{"compound": "Ag₂ScInO₄", "space_group": "P3̄m1, trigonal", "method": "DFT-HSE06", "electronic permittivity": 4.70, "refractive index": 2.17, "birefringence": 0.069, "reflectance below the gap": 0.136, "electronic polarisability [Å³ per formula unit]": 15.0}
{"compound": "Ca₂MnAs₂", "space_group": "Ibam, orthorhombic", "system": "T = 600 K", "method": "DFT-r2SCAN", "cubic forces at classical thermal displacements percent of harmonic": 27, "four phonon percent of heat carrying phonons scattering": 13, "tunnelling percent of conductivity": 14}
{"compound": "Mn₈Fe₈Si₁₅", "space_group": "P1, triclinic", "system": "spin-unpolarized", "method": "DFT-r2SCAN", "energy of formation [eV/atom]": -0.13}
{"compound": "MgV₂O₅", "space_group": "Cmcm, orthorhombic", "system": "u: 8.9, double counting: following, bands: pbesol, kelvin: 600", "method": "PBEsol+DMFT at 600 K with U = 8.9 eV, paramagnetic", "paramagnet's gap by DMFT [eV]": 1.11, "paramagnet's largest lasting local moment along one axis by DMFT [μB]": 1.02, "largest instantaneous local moment along one axis by DMFT [μB]": 1.58}
{"compound": "PdSe2", "space_group": "C2/c", "method": "DFT-r2SCAN", "density [g/cm³]": 6.96, "energy above competing phases [meV/atom]": -36, "cohesive energy [eV/atom]": 3.37, "experiment": "PdSe2 (distorted pyrite-type orthorhombic, Pbca): density 6.77 g/cm³"}
{"compound": "non-crystalline Si₃₇B₃₅H₂₈ (at.%, density 2.081 g/cm³)", "method": "r2SCAN+rVV10", "remark": "a learned potential made the glass", "Cahill-Pohl minimum thermal conductivity at 300 K [W/(m K)]": 1.4, "Cahill-Pohl minimum thermal conductivity at high temperature [W/(m K)]": 1.8, "longitudinal speed of sound [km/s]": 7.72, "transverse speed of sound [km/s]": 4.37}
{"compound": "Cs₂BaPb₂Te₄", "space_group": "C2/m, monoclinic", "system": "shear strain of +1.2% between the [001] and [010] directions", "method": "DFT-r2SCAN", "hole mass (harmonic mean over directions) [m_e]": 1.141, "energy relative to the unstrained cell [meV/atom]": 0.137, "shear stress [GPa]": 0.079}
{"compound": "Mg₃PdGa", "space_group": "Pm, monoclinic", "method": "DFT-r2SCAN", "states at the Fermi level [per eV per atom]": 0.28}
{"compound": "Ti₆Pd₅Pt", "space_group": "Immm, orthorhombic", "method": "DFT-r2SCAN", "states at the Fermi level [per eV per atom]": 0.79}
{"compound": "ScSbSeTe₂", "space_group": "C2/m, monoclinic", "system": "isolated sheet, 1 ML", "method": "DFT (LDA)", "surface ionization energy [eV]": 5.25}
{"compound": "R-3m CuAlO2(01-12) on Pnma GeS(100)", "method": "r2SCAN+rVV10 with HSE06 band edges", "valence offset (film less substrate) [eV]": -1.03, "conduction offset (film less substrate) [eV]": 0.778}
{"compound": "Sr₂FeTaO₆", "space_group": "P2₁/c, monoclinic", "method": "r2SCAN+U", "sizes of spin moments (with spin-orbit coupling, Fe) [μB]": 4.03}